DFT results

Compound  Symmetry  System  Method  Formation energy [eV]
La2Pt2SiAs  Imm2  neutral La vacancy, La-rich  DFT-r2SCAN  4.4